* Ca2Ni4GeP3 (P-4m2): r2SCAN wavelength (dip in reflectance) 400 nm, reflectance (dip in reflectance) 28 %
* TiMo8 (I4/mmm): r2SCAN wavelength (dip in reflectance) 410 nm, reflectance (dip in reflectance) 55 %
* DyCdGa (P-62m): r2SCAN wavelength (dip in reflectance) 570 nm, reflectance (dip in reflectance) 53 %
* La4PSe3 (Cmmm): r2SCAN+rVV10 wavelength (dip in reflectance) 620 nm, reflectance (dip in reflectance) 8 %